First-principles data

monoclinic Ga2Al4O9 [C2/c], temperature: 300, bands: hse06, carriers: holes, doping: 19
functional: AMSET (r2SCAN's bands fitted to HSE06's, with spin-orbit coupling)
share of polar phonons in the pure crystal's scattering of holes at 300 K: 94 %
rate at which polar phonons scatter holes in the pure crystal at 300 K: 35.2 per ps
mobility with 10¹⁹ holes per cm³ at 300 K by AMSET: 8 cm²/(V s)
conductivity with 10¹⁹ holes per cm³ at 300 K by AMSET: 13 S/cm
Seebeck coefficient with 10¹⁹ holes per cm³ at 300 K by AMSET: 500 μV/K

orthorhombic CsCuO2 [Cmcm]
functional: AMSET (r2SCAN's bands fitted to HSE06's, with spin-orbit coupling)
share of polar phonons in the pure crystal's scattering of holes at 300 K: 98 %